Computed values

LuB2C in Pbam, #55 / PET-MAD-S 1.6 (machine-learned potential) / unit-cell volume 163.5 Å³ / number of formula units Z 4
Ca4Bi4O8IBr3 in Cm / MACE-MPA-0 (machine-learned potential) / cell volume V 853.2 Å³ / number of formula units Z 2 / volume per atom 21.33 Å³
Zr3SiC in Cmcm, #63 / DFT (r2SCAN) / volume of the unit cell (20 atoms) 345.4 Å³ / volume per atom 17.27 Å³
AlNbHf2 in Cmcm, #63 / PET-OMat-S (machine-learned potential) / volume of the unit cell (16 atoms) 312.4 Å³
GdIn in Pm-3m / DFT (PBEsol) / volume of the conventional unit cell (Z = 1) 52.37 Å³
Pt4SiGe3 in Pm / DFT (r2SCAN) / cell volume V 128.9 Å³ / number of formula units Z 1
TbSb3Te6 in P2_1/m, #11 / r²SCAN+rVV10 / unit-cell volume (Z = 2) 665.8 Å³ / volume per atom 33.29 Å³
Sn2Co3Mn3 in Amm2, #38 / DFT (PBE) / volume of the conventional unit cell 221.4 Å³ / number of atoms in the cell 16